At the DFT-r2SCAN level, Tc$_8$RhGe (Amm2, #38) shows a magnetic moment of 0.00 μB per formula unit.

According to DFT-r2SCAN, Nb$_4$AlC$_3$ MAX phase has a magnetic moment of 0.00 μB per formula unit.

At the DFT-PBEsol level, VFe$_2$ (I4/mmm, #139) (remark: doubtful) shows a magnetic moment of 3.21 μB per formula unit.

At the DFT-PBEsol level, HfPdCoGa (F$\bar{4}$3m, #216) shows a magnetic moment of 0.32 μB per formula unit.

At the DFT-r2SCAN level, KAlSi2O6 (P1) shows a magnetic moment of 0.00 μB per formula unit.

According to DFT-r2SCAN, tetragonal Cu$_2$S has a magnetic moment of 0.00 μB per formula unit.

At the DFT-r2SCAN level, Heusler Co$_2$FeGe shows a magnetic moment of 6.0 μB per formula unit.

According to DFT-HSE06, SnReS3Se (P3m1) (remark: another spin order may be lower) has a magnetic moment of 3.0 μB per formula unit.

At the r2SCAN+rVV10 level, Sr$_8$PtBi$_5$ (I$\bar{4}$, #82) shows a magnetic moment of 0.00 μB per formula unit.

At the mBEEF level, CdRhF6 (R-3) shows a magnetic moment of 1.00 μB per formula unit.

At the HSE06+D3 level, Lu$_2$MgSe$_4$ (R$\bar{3}$m, #166) shows a magnetic moment of 0.00 μB per formula unit.

According to DFT-r2SCAN, BeAlBON$_2$ (R3m, #160) has a magnetic moment of 0.00 μB per formula unit.